Simulation summary

Na<sub>2</sub>UNpN<sub>4</sub> (P2/m, No. 10) / r2SCAN / cohesive energy (E<sub>coh</sub>) 5.09 eV/atom / theoretical density 8.03 g/cm³ / formation energy E<sub>f</sub> calculated with spin–orbit coupling (SOC) -1.237 eV/atom